Simulation summary

1. orthorhombic MoNb6W (space group Amm2): r2SCAN volume 17.4 Å³/atom
2. rhombohedral Ga5Rh9Y4 (space group R-3m): r2SCAN mean Bader charge (Y) 1.72 e, mean Bader charge (Rh) -0.92 e, mean Bader charge (Ga) 0.29 e
3. Sr2Pb4I5Br7 (space group Pm): vdW-DF2 (remark: doubtful: it includes the strain energy of another functional's geometry) energy of mixing from SrPb2Br6 and SrPb2I6 in the R-3m structure 7.625 meV/atom
4. trigonal O6PdTeY (space group P-31c): r2SCAN and HSE06 strongest infrared line 463 cm-1, strongest infrared line's intensity 2702 km/mol, total infrared intensity 6671 km/mol, highest polar longitudinal frequency 709 cm-1